crystal, space group, system, method, result
LaCuSi2, Cmcm, -, r2SCAN meta-GGA, energy above hull (E_hull) 15 meV per atom; cohesive energy per atom 4.94 eV per atom; DOS at the Fermi level 0.26 per eV per atom; bare linear specific-heat coefficient γ_b 2.44 mJ/(mol K²); density 5.73 g cm⁻³
Fe₃Al₂B₂, Cmmm, -, r2SCAN meta-GGA, constant-volume heat capacity at 50 K 9.8 J/(mol K); constant-volume heat capacity at 100 K 49.0 J/(mol K); constant-volume heat capacity at 200 K 106.4 J/(mol K); constant-volume heat capacity at 298 K 133.7 J/(mol K); constant-volume heat capacity at 600 K 161.7 J/(mol K); constant-volume heat capacity at 1000 K 169.4 J/(mol K)
Sr₂RhIrO₈, P1̄, -, r2SCAN meta-GGA, vib. entropy (50 K) 22 J/(mol K); vib. entropy (100 K) 72 J/(mol K); vib. entropy (200 K) 172 J/(mol K); vib. entropy (298 K) 256 J/(mol K); vib. entropy (600 K) 436 J/(mol K); vib. entropy (1000 K) 582 J/(mol K)
TaCo₂Al, Fm3̄m, +1% biaxial strain in the (110) plane, PBEsol+DMFT, Sommerfeld constant 19.876 mJ/(mol K²)
Y₂AuAs, Cmcm, -, r2SCAN meta-GGA, energy above hull (E_hull) 52 meV per atom; cohesive energy per atom 4.97 eV per atom; DOS at the Fermi level 0.39 per eV per atom; bare linear specific-heat coefficient γ_b 3.68 mJ/(mol K²); density 7.60 g cm⁻³; SOC-corrected formation energy -1.356 eV per atom
BaNi₂Al₅, Immm, -, r2SCAN meta-GGA, energy above hull (E_hull) 30 meV per atom; cohesive energy per atom 4.14 eV per atom; DOS at the Fermi level 0.31 per eV per atom; bare linear specific-heat coefficient γ_b 5.76 mJ/(mol K²); density 4.42 g cm⁻³
Ac2O3, P-3m1, -, r2SCAN meta-GGA, constant-volume heat capacity at 50 K 31.0 J/(mol K); constant-volume heat capacity at 100 K 62.5 J/(mol K); constant-volume heat capacity at 200 K 96.5 J/(mol K); constant-volume heat capacity at 298 K 109.5 J/(mol K); constant-volume heat capacity at 600 K 120.5 J/(mol K); constant-volume heat capacity at 1000 K 123.0 J/(mol K)
YTe₂S, Cmcm, -, r2SCAN+rVV10, energy above hull (E_hull) 85 meV per atom; cohesive energy per atom 4.39 eV per atom; DOS at the Fermi level 0.15 per eV per atom; bare linear specific-heat coefficient γ_b 1.44 mJ/(mol K²); density 5.84 g cm⁻³; SOC-corrected formation energy -1.281 eV per atom